First-principles data

Formula, Space group, Theory, n(E ⊥ c) at 589 nm, Refractive index along the c axis at 589 nm
tetragonal Ba3Yb2O5Te, P4/mmm, r²SCAN shifted to the HSE06 gap, 2.09, 2.12